Within r²SCAN+U, CaV₃(P₂O₇)₂ (space group P2₁/c, #14) is found to have a volume of 11.6 Å³ per atom.